Computed values

r2SCAN meta-GGA gives orthorhombic SnSiC2 in Pmm2, #25 a volume of the conventional unit cell of 63.40 Å³ and a number of formula units Z of 1.